{"compound": "TiAlTa₂C₄", "space_group": "P2/m, #10", "method": "HSEsol", "volume of the conventional unit cell [Å³]": 82.17, "number of formula units Z": 1, "volume per atom [Å³]": 10.27}
{"compound": "rock-salt KCl", "method": "r2SCAN meta-GGA", "volume of the conventional unit cell (8 atoms) [Å³]": 249.2}
{"compound": "MgSiP2O8", "space_group": "Amm2", "method": "DFT (PBEsol)", "volume of the conventional unit cell (Z = 2) [Å³]": 246.4, "volume per atom [Å³]": 10.27}
{"compound": "TaSb₂", "space_group": "P1̄, #2", "method": "PET-MAD-S 1.6 (machine-learned potential)", "volume of the conventional unit cell [Å³]": 136.2, "number of formula units Z": 2}
{"compound": "KIrSe₂", "space_group": "R3̄m, #166", "method": "r²SCAN+rVV10", "volume of the conventional unit cell (hexagonal axes, 12 atoms) [Å³]": 269.8}
{"compound": "NiAs-type NiS", "method": "SevenNet-l3i5 (machine-learned potential)", "volume of the conventional unit cell (4 atoms) [Å³]": 53.22}
{"compound": "Ga₇Al(BF₄)₈", "space_group": "I4̄2m, #121", "method": "r2SCAN meta-GGA", "volume of the conventional unit cell [Å³]": 1482, "number of formula units Z": 2, "volume per atom [Å³]": 15.44}
{"compound": "YNi₂Si₂", "space_group": "I4/mmm, #139", "method": "r2SCAN meta-GGA", "volume of the conventional unit cell [Å³]": 147.9, "number of atoms in the cell": 10, "volume per atom [Å³]": 14.79}
{"compound": "MgCdSSe", "space_group": "P4/mmm, #123", "method": "HSE06 hybrid DFT", "volume of the conventional unit cell (4 atoms) [Å³]": 82.22}
{"compound": "β-RhBi₂", "method": "optB86b-vdW", "volume of the conventional unit cell [Å³]": 306.0, "number of formula units Z": 4}
{"compound": "Bi2O2Se", "space_group": "I4/mmm", "method": "DFT-LDA", "volume of the conventional unit cell [Å³]": 181.3, "number of formula units Z": 2, "volume per atom [Å³]": 18.13}
{"compound": "Mg₆AgZn", "space_group": "I4/mmm, #139", "method": "PET-OMat-S (machine-learned potential)", "volume of the conventional unit cell (Z = 2) [Å³]": 328.8, "volume per atom [Å³]": 20.55}
{"compound": "Mo₂Ru₅", "space_group": "R3̄m, #166", "method": "HSE06 hybrid DFT", "volume of the conventional unit cell (hexagonal axes) [Å³]": 291.9, "number of formula units Z": 3}
{"compound": "PtPdSe₄", "space_group": "C2/m, #12", "method": "r²SCAN+D3(BJ)", "volume of the conventional unit cell [Å³]": 242.4, "number of formula units Z": 2}
{"compound": "Cs2Ni3In5", "space_group": "R-3m", "method": "r²SCAN+rVV10", "volume of the conventional unit cell (hexagonal axes) [Å³]": 1024, "number of formula units Z": 3}
{"compound": "HfZrS4", "space_group": "P21/m", "method": "PET-OMAD-S (machine-learned potential)", "volume of the conventional unit cell [Å³]": 232.1, "number of formula units Z": 2}
{"compound": "Ta₇Pd₆", "space_group": "R3̄m, #166", "method": "HSE06 hybrid DFT", "volume of the conventional unit cell (hexagonal axes) [Å³]": 641.0, "number of formula units Z": 3}
{"compound": "Lu₂C₃N₆", "space_group": "C2/m, #12", "method": "HSE06 hybrid DFT", "volume of the conventional unit cell (Z = 2) [Å³]": 269.1}
{"compound": "NaMgPt", "space_group": "F4̄3m, #216", "method": "r2SCAN meta-GGA", "volume of the conventional unit cell [Å³]": 261.2, "number of formula units Z": 4, "volume per atom [Å³]": 21.77}
{"compound": "Pb₄Se₃Te", "space_group": "R3̄m, #166", "method": "HSE06 hybrid DFT", "volume of the conventional unit cell (hexagonal axes) [Å³]": 734.7, "number of atoms in the cell": 24}
{"compound": "GaGeTe", "space_group": "R3̄m, #166", "method": "r²SCAN+D4", "volume of the conventional unit cell (hexagonal axes, Z = 6) [Å³]": 501.1}
{"compound": "MnFe₂CoNi₈", "space_group": "Pmm2, #25", "method": "MEAM (force field)", "volume of the conventional unit cell [Å³]": 135.0, "number of formula units Z": 1}
{"compound": "EuMn7O12", "space_group": "Im-3", "method": "r2SCAN meta-GGA", "volume of the conventional unit cell (Z = 2) [Å³]": 406.8}
{"compound": "CrRuF₇", "space_group": "P2₁/m, #11", "method": "r²SCAN+U", "volume of the conventional unit cell (Z = 2) [Å³]": 237.1}